Simulation summary

PBE gives ScTaC2 (I41/amd) a crystallographic density Dx of 8.90 g/cm^3, a cohesive energy Ec of 7.67 eV/atom and a density of states at the Fermi energy of 0.14 per eV per atom.
r2SCAN predicts that B1 Hf2 N1 (R-3m) has a crystallographic density Dx of 12.45 g/cm^3, an energy above the convex hull of competing phases of 101 meV per atom and a density of states at the Fermi energy of 0.21 per eV per atom.
r²SCAN+rVV10 gives KCaAu2Sb2 (potassium calcium gold antimonide) (P-3m1) a crystallographic density Dx of 6.99 g/cm^3, an energy above the convex hull of competing phases of -12 meV per atom, a cohesive energy Ec of 3.42 eV/atom and a density of states at the Fermi energy of 0.23 per eV per atom.
r²SCAN+U+rVV10 gives K2AgFeCl6 (P21/c) a crystallographic density Dx of 3.09 g/cm^3 and an energy above the convex hull of competing phases of -21 meV per atom.
r²SCAN+rVV10 predicts that As1 Li5 Te1 (R-3m) has a crystallographic density Dx of 3.01 g/cm^3 and a cohesive energy Ec of 2.91 eV/atom.
r2SCAN gives ZrAl4C4 (zirconium aluminum carbide) (P-3m1) a crystallographic density Dx of 3.87 g/cm^3, an energy above the convex hull of competing phases of 19 meV per atom, a cohesive energy Ec of 6.01 eV/atom and a density of states at the Fermi energy of 0.08 per eV per atom.
r²SCAN+U gives B6 Co4 O13 (I-43m) a crystallographic density Dx of 4.02 g/cm^3 and an energy above the convex hull of competing phases of -38 meV per atom.
r²SCAN+U predicts that ZnTiF6 (R-3) has a crystallographic density Dx of 3.64 g/cm^3 and an energy above the convex hull of competing phases of -50 meV per atom.
r²SCAN+rVV10 predicts that MgBeTe2 (magnesium beryllium telluride) (I-42d) has a crystallographic density Dx of 4.37 g/cm^3, an energy above the convex hull of competing phases of 38 meV per atom and a cohesive energy Ec of 3.38 eV/atom.
PBE gives CsGaS2 (cesium gallium sulfide) (Fddd) a crystallographic density Dx of 3.34 g/cm^3, an energy above the convex hull of competing phases of -60 meV per atom and a cohesive energy Ec of 3.44 eV/atom.
r2SCAN predicts that SrLa2O4 (strontium lanthanum oxide) (I-42d) has a crystallographic density Dx of 6.64 g/cm^3, an energy above the convex hull of competing phases of 66 meV per atom and a cohesive energy Ec of 6.42 eV/atom.
r2SCAN gives TiAl2Si (I-4m2) a crystallographic density Dx of 3.70 g/cm^3, a cohesive energy Ec of 4.55 eV/atom and a density of states at the Fermi energy of 0.222 per eV per atom.
r2SCAN gives Bi2 O2 Se1 (I4/mmm) a crystallographic density Dx of 9.43 g/cm^3, an energy above the convex hull of competing phases of -49 meV per atom and a cohesive energy Ec of 3.60 eV/atom.
r2SCAN predicts that Rb2ZnFe2S4 (rubidium zinc iron sulfide) (P42/nnm) has a crystallographic density Dx of 3.73 g/cm^3, an energy above the convex hull of competing phases of 79 meV per atom and a cohesive energy Ec of 3.62 eV/atom.
r²SCAN+U predicts that Mg1 Ni2 O6 Te1 (R3) has a crystallographic density Dx of 5.78 g/cm^3 and an energy above the convex hull of competing phases of -9 meV per atom.
r2SCAN predicts that Sr3ReN4 (Fmm2) has a crystallographic density Dx of 6.13 g/cm^3, an energy above the convex hull of competing phases of 143 meV per atom, a cohesive energy Ec of 4.84 eV/atom and a density of states at the Fermi energy of 0.41 per eV per atom.
r2SCAN gives O6 Sr3 Te1 (P21/c) a crystallographic density Dx of 5.59 g/cm^3, an energy above the convex hull of competing phases of -184 meV per atom and a cohesive energy Ec of 5.03 eV/atom.
r2SCAN predicts that Na21Ba5B24 (sodium barium boride) (P4/mmm) has a crystallographic density Dx of 2.05 g/cm^3, an energy above the convex hull of competing phases of 23 meV per atom, a cohesive energy Ec of 3.89 eV/atom and a density of states at the Fermi energy of 0.22 per eV per atom.
r2SCAN gives B1 Na3 O3 (P21/c) a crystallographic density Dx of 2.56 g/cm^3 and a cohesive energy Ec of 4.70 eV/atom.
r²SCAN+rVV10 gives P2 Se6 Zn2 (R-3) a crystallographic density Dx of 4.86 g/cm^3, an energy above the convex hull of competing phases of -14 meV per atom and a cohesive energy Ec of 3.05 eV/atom.
r2SCAN predicts that Fe2IrP (iron iridium phosphide) (I-4) has a crystallographic density Dx of 11.07 g/cm^3, an energy above the convex hull of competing phases of 195 meV per atom, a cohesive energy Ec of 5.16 eV/atom and a density of states at the Fermi energy of 0.50 per eV per atom.
PBE predicts that La2CoMnO6 (P21/c) has a crystallographic density Dx of 6.78 g/cm^3, an energy above the convex hull of competing phases of -8 meV per atom, a cohesive energy Ec of 6.06 eV/atom and a density of states at the Fermi energy of 0.11 per eV per atom.
r2SCAN gives MnCoIr2Si2 (P21/m) a crystallographic density Dx of 11.37 g/cm^3, a cohesive energy Ec of 5.82 eV/atom and a density of states at the Fermi energy of 0.339 per eV per atom.
r2SCAN gives the Cu-Ga-Al compound Cu3Ga4Al (R-3m) a crystallographic density Dx of 6.80 g/cm^3, a cohesive energy Ec of 3.44 eV/atom and a density of states at the Fermi energy of 0.22 per eV per atom.